DFT results

r2SCAN meta-GGA predicts that orthorhombic Sr$_{2}$InGeS$_{5}$ (Cmc2$_{1}$, orthorhombic) has an average QTAIM charge of Sr of 1.57 e, an average QTAIM charge of In of 1.37 e, an average QTAIM charge of Ge of 1.13 e and an average QTAIM charge of S of -1.13 e.

HSEsol predicts that rhombohedral Li$_{2}$CaSnGeTe$_{3}$Se (R3m, rhombohedral) has a ΔH$_{f}$ of -0.91 eV/atom.